Calculated properties

MACE-MPA-0 (machine-learned potential) gives gamma'-MoC in P63/mmc a cell volume (Z = 4) of 82.40 Å³ and a volume per atom of 10.30 Å³.

vdW-DF2 predicts that La₃YAs₄ in Cmmm, No. 65 has a unit-cell volume (Z = 2) of 490.2 Å³ and a volume per atom of 30.64 Å³.

r²SCAN+U predicts that samarium chromate(V) in I4₁22, No. 98 has a volume of the unit cell (24 atoms) of 333.1 Å³ and a volume per atom of 13.88 Å³.

SevenNet-0 (machine-learned potential) gives WRu₂Ni in I4/mmm, No. 139 a volume of the conventional unit cell (8 atoms) of 109.7 Å³ and a volume per atom of 13.71 Å³.